First-principles data

r²SCAN+U run on VO2 (Pbca), at 300 K (remark: These force constants put the top of the spectrum at 813 cm⁻¹, where frozen waves give 856, so the fit is doubtful) finished: a-axis lattice thermal conductivity of a single 100 nm grain = 8.7 W/(m·K), lattice thermal conductivity along the b axis within a single 100 nm grain = 7.5 W/(m·K), single-grain lattice thermal conductivity κl (c axis, 100 nm grain) = 9.3 W/(m·K)
r²SCAN run on orthorhombic Nb14WFe (Cmmm, orthorhombic) finished: nearest-neighbour bond length d(Nb–Fe) = 2.75 Å, nearest-neighbour bond length d(Nb–W) = 2.75 Å, smallest niobium–niobium separation d_min = 2.83 Å
r²SCAN run on amorphous Si0.78Mg0.22O1.78 (remark: a learned potential made the glass) finished: calculated bandgap with tail states = 4.470 eV
a dielectric-dependent hybrid + SOC run on β-Al0.5In0.5GaO3/β-AlGaO3 interface, strained to β-Ga2O3 (001) (remark: this method failed a lab check: barrier for holes) finished: VBO (β-Al0.5In0.5GaO3 − β-AlGaO3) = 0.305 eV